When orthorhombic Ti2W3N5 [Amm2] is calculated with r²SCAN, the unit-cell volume is 394.4 Å³ and the number of atoms in the cell is 40.
When B3 AlP is calculated with PBE+D3(BJ), the unit-cell volume (8 atoms) is 162.1 Å³.
We ran r2SCAN+rVV10 on monoclinic KTl2UTe4 [P2/m] and found that its unit-cell volume (Z = 1) is 288.2 Å³.
When tetragonal Ti3CuAl2 [P4/mmm] is calculated with HSE12, the unit-cell volume is 92.19 Å³ and the number of atoms in the cell is 6.
We ran HSE on NaLiGeO3 [C2/m] and found that its unit-cell volume is 226.1 Å³ and its number of formula units Z is 4.
When haydeeite (Cu3Mg(OH)6Cl2) is calculated with r2SCAN+U+rVV10, the unit-cell volume is 190.1 Å³ and the number of formula units Z is 1.
We ran GGA-PBEsol on monoclinic PbN3I [P21/m] and found that its unit-cell volume (Z = 2) is 197.9 Å³.
When tetragonal Y2Sc2Si2N [I4/mmm] is calculated with HSE, the unit-cell volume is 274.8 Å³ and the number of formula units Z is 2.